According to r²SCAN, Pb₃SnS₄ (C2/m, No. 12) (-0.75% biaxial strain in the (001) plane) has a largest Pb–ligand distance in the first coordination shell of 3.011 Å and a (001) out-of-plane strain of 0.549 %.

According to r²SCAN, the (001) facet of Li₃Sr₃Ni₄N₄ (Immm, No. 71) (terminated by Sr over LiNi₂N₂) has an outward relaxation of surface Sr atoms relative to the slab center of -0.08 Å.

According to r2SCAN+rVV10, SnBiSb₂ (R3̄m, No. 166) has an ε″ (interband, 3 eV) of 2.4 and an ε″ (interband, 5 eV) of 0.81.

According to r²SCAN, Co₅MnSe₈ (F4̄3m, No. 216) has a vibrational contribution to the free energy at 50 K of 36 meV/atom, a vibrational contribution to the free energy at 100 K of 33 meV/atom, a vibrational contribution to the free energy at 200 K of 18 meV/atom, a vibrational contribution to the free energy at 298 K of -8 meV/atom, a vibrational contribution to the free energy at 600 K of -129 meV/atom and a vibrational contribution to the free energy at 1000 K of -349 meV/atom.

According to r²SCAN, ordered Mg₀.₂Zn₀.₈O (P3m1, No. 156) (at 300 K) has a lattice thermal conductivity κL of 30 W/(m·K), a lattice thermal conductivity without isotope scattering of 33 W/(m·K), a κL at 100 nm grain size of 16 W/(m·K), a phonon thermal diffusivity of 11 mm²/s, a constant-volume heat capacity of 2.76 MJ/(m³ K) and a heat-capacity-weighted phonon–phonon linewidth in per cent of frequency of 0.83.

At the r²SCAN level, the (0001) facet of NZP-type CdZr₄(PO₄)₆ (terminated by Zr over 3 O) shows a direction-averaged surface stress (tensile positive) of 2.8 N/m.

According to r2SCAN+U, Ni(NO3)2 (Pa-3) has a compression modulus of 55 GPa.

At the r²SCAN level, Pd₄Au₅Ga (C2/m, No. 12) shows a real part of the dielectric constant at a wavelength of 633 nm of -8.5 and an imaginary part of the dielectric function at 633 nm of 17.

At the SCAN level, LiTlC (F4̄3m, No. 216) shows a calculated band-gap energy of 0.00 eV.

According to r²SCAN, Cu2PdSi (Cmcm) has an ε″ (interband, 0.5 eV) of 43, an ε″ (interband, 0.75 eV) of 44, an ε″ (interband, 1 eV) of 44, an ε″ (interband, 1.25 eV) of 42, an ε″ (interband, 1.5 eV) of 34 and an ε″ (interband, 2 eV) of 18.

At the r²SCAN level, TaNbNiP (P21/m) shows a C11 of 399 GPa, a C12 of 165 GPa, a C13 of 154 GPa, a C22 of 401 GPa, a C23 of 172 GPa and a C33 of 355 GPa.

At the r²SCAN level, SrTiGeO₅ (C2/c, No. 15) shows a modulus of elasticity in shear of 49.3 GPa, a Young's modulus (Y) of 131 GPa, a Poisson's ratio of 0.33, a theoretical density of 4.69 g cm⁻³, a hydrostatic bulk modulus of 122 GPa and an elastic anisotropy index Aᵁ of 5.8.

According to r2SCAN+rVV10, Ag₃VSe₄ (Pmn2₁, No. 31) has a mh* along a of 0.51 m_e, a b-axis hole mass mh,b of 0.51 m_e and a hole effective mass along [001] of 1.2 m_e.

At the r2SCAN + SOC level, K₂Cu₂ThS₄ (C2/m, No. 12) (remark: The undoped crystal's own electrons and holes change the coefficient by 10 μV/K or more up to 10¹⁸ per cm³ at 900 K, and the second set's often at heavier doping and lower temperature too. Those values hang on the gap, and on giving electrons and holes the same relaxation time. r2SCAN usually makes a gap too narrow. HSE06 gives these bands a gap of 1.95 eV) shows an undoped conductivity σ divided by scattering time τ at 600 K of 4.1e-05 ×10¹⁸ per Ω m s and an undoped conductivity σ divided by scattering time τ at 900 K of 0.0040 ×10¹⁸ per Ω m s.

According to r2SCAN+U, Ba₃FeRhO₆ (R3̄c, No. 167) has a valence-band hole effective mass within the ab plane of 21 m_e and a hole effective mass along [001] of 3.6 m_e.

According to r2SCAN+rVV10, BiSc₄Te₃ (Cmmm, No. 65) has a C44 of 21.0 GPa, a C55 of 73.3 GPa and a C66 of 21.2 GPa.